[DFT-LDA] RbBrF₂ in P6₃/mmc: hole mass (harmonic mean over directions) = 2.158 m_e, elastic constant C11 = 29.01 GPa, elastic constant C12 = 19.30 GPa, elastic constant C13 = 19.59 GPa, elastic constant C33 = 25.75 GPa
[r2SCAN meta-GGA] Pb2SnS3 in Amm2 (remark: doubtful): hole mass (harmonic mean over directions) = 0.374 m_e
[r2SCAN meta-GGA] AlCuSiTe₄ in I4̄ (remark: doubtful): hole mass (harmonic mean over directions) = 0.366 m_e
[DFT-LDA] HfS₂O₆ in P3̄m1: hole mass (harmonic mean over directions) = 1.710 m_e